DFT results

L12 Ni3Pd was studied in LDA, where its cell volume (Z = 1) equals 44.64 Å³ and its volume per atom equals 11.16 Å³.
MgGa2Te3Se in P1 was studied in r2SCAN, where its cell volume (Z = 1) equals 216.2 Å³.
Zr2TiCrN4 in Imma was studied in r2SCAN, where its cell volume (32 atoms) equals 341.4 Å³ and its volume per atom equals 10.67 Å³.
Sr3STe2 in I4/mmm was studied in PBEsol, where its cell volume (Z = 2) equals 396.0 Å³.
Ba2GeO4 in Ama2 was studied in MACE-MPA-0 (machine-learned potential), where its cell volume equals 525.0 Å³ and its number of formula units Z equals 4.
PtO2(NO2)(NO3) in P-3 was studied in r2SCAN+rVV10, where its cell volume equals 711.0 Å³ and its number of atoms in the cell equals 60.
Fr4RbAu5 in I4/m was studied in r2SCAN, where its cell volume equals 966.8 Å³ and its number of atoms in the cell equals 20.
Cs2Cd2Te2S in C2/m was studied in r2SCAN+rVV10, where its cell volume (Z = 2) equals 515.9 Å³ and its volume per atom equals 36.85 Å³.
Within MACE-MPA-0 (machine-learned potential), SrAgO2 in P4/mmm is found to have a cell volume of 61.35 Å³ and a number of atoms in the cell of 4.
Within SevenNet-0 (machine-learned potential), 21R-SiC in R3m is found to have a cell volume (hexagonal axes, 42 atoms) of 440.8 Å³.
Within r2SCAN, Tl2Cd2Te3 in Imm2 is found to have a cell volume (14 atoms) of 474.7 Å³ and a volume per atom of 33.91 Å³.
magnesium tin nitride in Ima2 was studied in PBE, where its cell volume (Z = 4) equals 277.9 Å³.
Sr8Al12AsO24I in P-43m was studied in r2SCAN, where its cell volume equals 827.5 Å³ and its number of formula units Z equals 1.
Mg2PdZn in P4/mmm was studied in r2SCAN, where its cell volume (4 atoms) equals 65.84 Å³ and its volume per atom equals 16.46 Å³.
Within r2SCANh, Li7N2Cl in Cm is found to have a cell volume of 250.4 Å³ and a number of formula units Z of 2.
Mn3Al2Bi in P4/nmm was studied in r2SCAN, where its cell volume equals 219.4 Å³ and its number of formula units Z equals 2.